DFT results

Calculations on Ni(UO2)2(AsO4)2·12H2O (space group #2) with HSE06 yield a calculated band gap of 4.22 eV.
Calculations on TaNb2Mo2 (space group #63) with r2SCAN yield an elastic constant (C11) of 355 GPa, an elastic constant (C12) of 149 GPa, an elastic constant (C13) of 148 GPa, an elastic constant (C22) of 313 GPa, an elastic constant (C23) of 207 GPa and an elastic constant (C33) of 278 GPa.
Calculations on CaNiTi(PO4)3 (space group #161) with r2SCAN+U yield a states at the Fermi level per eV per atom of its element (Ca 3d) of 0.003, a states at the Fermi level per eV per atom of its element (Ni 3d) of 0.27, a states at the Fermi level per eV per atom of its element (Ti 3d) of 0.003, a states at the Fermi level per eV per atom of its element (P 3p) of 0.003 and a states at the Fermi level per eV per atom of its element (O 2p) of 0.088.
Calculations on Pt3ZnGa2 (space group P4/mmm) with HSE06 yield a calculated band gap of 0.00 eV.
Calculations on Cs2SeBr2F4 (space group #139) with r2SCAN+rVV10 yield a mean Bader basin volume (Cs) of 35.8 Å³, a mean Bader basin volume (Se) of 11.4 Å³, a mean Bader basin volume (Br) of 34.2 Å³ and a mean Bader basin volume (F) of 16.2 Å³.
With r2SCAN+U and HSE06, we obtain for NiMnP2O7 (space group #5) a largest longitudinal e of 0.58 C/m², a largest longitudinal d of 11.0 pC/N, a largest shear d of 29.4 pC/N, a size of hydrostatic d of 1.2 pC/N, a largest longitudinal g of 103 mV m/N and a largest thickness coupling k2 of 2.0 %.
Calculations on Rb2VO(P2O7) (space group #19) with r2SCAN+U yield an effective density of valence states at 300 K of 9.2e+20 per cm³, a distance to the next valence band of its spin of 0.00 eV and a distance to the valence top of the other spin of 1.43 eV.
Calculations on a ZnCoPdO4(101) slab (space group #74) (Zn-terminated, with 3 O beneath, from the bulk band edges) with r2SCAN yield a surface electron affinity of 5.41 eV.
Calculations on LaGe3 (space group #166) with r2SCAN yield a shear modulus of 34 GPa and a Young's modulus of 88 GPa.
With r2SCAN+rVV10, we obtain for PdCrSe4 (space group #12) a field gradient Vzz (Cr) of 1.41 ×10²¹ V/m², a field gradient's asymmetry (Cr) of 0.47, a quadrupole coupling size (Cr) of 5.11 MHz and a highest NQR line (Cr) of 2.65 MHz.
With r2SCAN with HSE06 band edges, we obtain for an oxygen vacancy (Vac_O) in scheelite-type ScVO4 (space group #88) a transition level above valence band (+2/+1) of 2.48 eV and a transition level below conduction band (+2/+1) of 1.50 eV.
With r2SCAN+rVV10, we obtain for trigonal IrGe4(0001) on a B2 TbMg(111) substrate a work of separation of 3.43 J/m², a shortest distance across of 2.62 Å and a contact potential of 1.85 eV.
Calculations on BaSrCo2Ga2Sn4 (space group #38) (at the lattice parameters of BaSrPt2Ga2Sn4) with PET-OMat-S (machine-learned potential) (remark: without LO-TO splitting) yield a top optical phonon of 222 cm⁻¹.
Calculations on a Na2Cu2ZrS4(001) slab (space group #12) (Na-terminated, with S beneath, from the bulk band edges) with r2SCAN yield a surface electron affinity of 2.53 eV.
Calculations on Rb6PtGe2O2S6 (space group #2) with rev-vdW-DF2 yield a density of 3.83 g/cm³ and an energy above competing phases of 38 meV/atom.
Measurements on RbBH4 (Fm-3m) find a bulk modulus of 14.5 GPa. With vdW-DF-cx, we obtain for cubic RbBH4 (space group #216) a bulk modulus of 13 GPa.